Simulation summary

Formula & Symmetry & Method & Result \\
\hline
In$_{2}$S$_{5}$ & C2/m, No. 12 & SevenNet-l3i5+D3(BJ) (machine-learned potential) & volume of the unit cell 335.5 Å³; number of atoms in the cell 14 \\
ScCu$_{2}$ & Imma, No. 74 & PBEsol & volume of the unit cell 180.0 Å³; number of atoms in the cell 12; volume per atom 15.00 Å³ \\
Zn3Cd2S4Se & P1 & SevenNet-0+D3(BJ) (machine-learned potential) & volume of the unit cell 222.3 Å³; number of formula units Z 1 \\
ZrTiZnIn & P4mm & LDA & volume of the unit cell (Z = 1) 69.61 Å³ \\
NiPdCu$_{8}$In$_{2}$ & Immm, No. 71 & PBEsol & volume of the unit cell 314.1 Å³; number of formula units Z 2; volume per atom 13.09 Å³ \\
KPbFe$_{2}$Cl$_{8}$ & P1, No. 1 & r²SCAN+U+rVV10 & volume of the unit cell 333.7 Å³; number of atoms in the cell 12 \\
AgZnIn & F-43m, No. 216 & PET-OMAD-S (machine-learned potential) & volume of the unit cell (12 atoms) 247.9 Å³ \\
NbPt3S8 & C2/m & r²SCAN+rVV10 & volume of the unit cell (Z = 2) 466.9 Å³ \\
HfWC$_{2}$ & R-3m, No. 166 & r2SCAN & volume of the unit cell (hexagonal axes) 135.1 Å³; number of formula units Z 3 \\
spinel MgIn$_{2}$S$_{4}$ & - & r2SCAN & volume of the unit cell (56 atoms) 1258 Å³ \\
La$_{3}$Ag & P4/mmm, No. 123 & r²SCAN+D4 & volume of the unit cell 125.7 Å³; number of atoms in the cell 4; volume per atom 31.42 Å³ \\
NbRhPt$_{3}$ & Cmcm, No. 63 & r2SCAN & volume of the unit cell 305.4 Å³; number of formula units Z 4 \\